| Crystal | Space group | System | observed | Theory | Result |
|---|---|---|---|---|---|
| L21 Cu2MnAl | - | - | density 6.55 g/cm³ (bcc, 298 K) | GGA-PBEsol | density 6.96 g/cm3; DOS(E_F) 0.33 per eV per atom |
| HfBeAs2 | P3m1 | - | - | r²SCAN | density 7.40 g/cm3; energy above the lowest-energy combination of other phases 48 meV atom⁻¹; cohesive energy per atom 4.60 eV atom⁻¹; DOS(E_F) 0.14 per eV per atom |
| monoclinic KB2F7 | Pc | - | - | r2SCAN+rVV10 | density 2.51 g/cm3; energy above the lowest-energy combination of other phases 9 meV atom⁻¹; cohesive energy per atom 5.14 eV atom⁻¹ |
| orthorhombic Sc2HfFe6 | Imma | - | - | r²SCAN | density 7.67 g/cm3; energy above the lowest-energy combination of other phases -2 meV atom⁻¹; cohesive energy per atom 4.92 eV atom⁻¹; DOS(E_F) 0.23 per eV per atom |
| NiGeSe | P213 | - | - | r²SCAN | density 7.15 g/cm3; cohesive energy per atom 3.98 eV atom⁻¹; DOS(E_F) 0.12 per eV per atom |
| tetragonal HfWO4 | P4/mmm | - | - | GGA-PBE | density 11.22 g/cm3; mean nearest-neighbor separation 2.156 Å; unit cell dimension a 3.577 Å; lattice constant c 4.928 Å; average nearest-neighbor distance at the 4-coordinate W site 2.147 Å |
| Cs2Ti2Si2O9 | P-3m1 | - | - | r²SCAN | density 2.87 g/cm3; energy above the lowest-energy combination of other phases 81 meV atom⁻¹; cohesive energy per atom 5.97 eV atom⁻¹ |
| orthorhombic CsAlGeSi4 | Ama2 | - | - | r²SCAN | density 3.43 g/cm3; energy above the lowest-energy combination of other phases 88 meV atom⁻¹; cohesive energy per atom 3.85 eV atom⁻¹; DOS(E_F) 0.11 per eV per atom |
| tetragonal yttrium oxyselenide | I4/mmm | - | - | r²SCAN | density 5.44 g/cm3; energy above the lowest-energy combination of other phases 45 meV atom⁻¹; cohesive energy per atom 6.67 eV atom⁻¹ |
| cubic cesium auride | Pm-3m | under uniaxial strain of -2.4% in the [001] direction | unstrained CsAu (CsCl type, Pm-3m): density 7.065 g/cm³ | GGA-PBEsol | density 7.624 g/cm3; mean nearest-neighbor separation 3.601 Å; minimum distance from Au to its nearest neighbors 3.601 Å; longest Au bond length in the first coordination shell 3.601 Å; mean lateral strain ε_lat 0.811 % |
| rhombohedral AgSbCl6 | R-3 | - | - | r²SCAN | density 3.54 g/cm3; energy above the lowest-energy combination of other phases 19 meV atom⁻¹; cohesive energy per atom 2.46 eV atom⁻¹ |
| ScZnGe | Pnma | - | - | GGA-PBE | density 5.73 g/cm3; energy above the lowest-energy combination of other phases 0 meV atom⁻¹; cohesive energy per atom 3.54 eV atom⁻¹; DOS(E_F) 0.67 per eV per atom |
| ε-nickel nitride | - | - | Ni3N (hexagonal, P6322): density 7.66 g/cm³ | r²SCAN | density 8.22 g/cm3; energy above the lowest-energy combination of other phases 31 meV atom⁻¹; cohesive energy per atom 4.66 eV atom⁻¹; DOS(E_F) 0.53 per eV per atom |
| KLiMgTe2 | P3m1 | - | - | r²SCAN | density 3.42 g/cm3; energy above the lowest-energy combination of other phases -17 meV atom⁻¹; cohesive energy per atom 2.95 eV atom⁻¹ |
| antiperovskite Sr3PbO | Pm-3m | - | - | GGA-PBE | density 5.73 g/cm3; energy above the lowest-energy combination of other phases -36 meV atom⁻¹; cohesive energy per atom 3.63 eV atom⁻¹; DOS(E_F) 0.01 per eV per atom |
| hexagonal yttrium disilicide | P6/mmm | nonmagnetic calculation | YSi2 (hexagonal, P6/mmm): density 4.265 g/cm³ (X-ray) | r²SCAN | density 4.20 g/cm3; cohesive energy per atom 5.03 eV atom⁻¹; DOS(E_F) 0.606 per eV per atom |
| tetragonal HfAu2Zn | P4/mmm | - | - | r²SCAN | density 15.27 g/cm3; cohesive energy per atom 4.06 eV atom⁻¹ |
| K2FeH6 | P-3m1 | no spin | - | r²SCAN | density 2.27 g/cm3; cohesive energy per atom 2.19 eV atom⁻¹ |
| InSb2S4I | C2/m | - | - | r2SCAN+rVV10 | density 4.87 g/cm3; energy above the lowest-energy combination of other phases 19 meV atom⁻¹; cohesive energy per atom 3.22 eV atom⁻¹ |
| triclinic chromium(II,III) fluoride | P-1 | - | - | r²SCAN | density 3.40 g/cm3; energy above the lowest-energy combination of other phases 31 meV atom⁻¹; cohesive energy per atom 4.55 eV atom⁻¹ |
| tetragonal strontium dicarbide | - | - | density 3.19 g/cm³ (pycnometry) | GGA-PBE | density 3.20 g/cm3; cohesive energy per atom 5.76 eV atom⁻¹ |
| Li3Mn2NiP3 | P4/nmm | - | - | r²SCAN | density 3.38 g/cm3; energy above the lowest-energy combination of other phases 53 meV atom⁻¹; cohesive energy per atom 3.58 eV atom⁻¹; DOS(E_F) 0.16 per eV per atom |
| tetragonal BaIn2Br4 | I-42d | - | - | r2SCAN+rVV10 | density 4.91 g/cm3; energy above the lowest-energy combination of other phases 43 meV atom⁻¹; cohesive energy per atom 3.40 eV atom⁻¹ |
| orthorhombic Ba2Mg2SnN4 | Ibam | - | - | r²SCAN | density 5.45 g/cm3; energy above the lowest-energy combination of other phases 158 meV atom⁻¹; cohesive energy per atom 3.94 eV atom⁻¹ |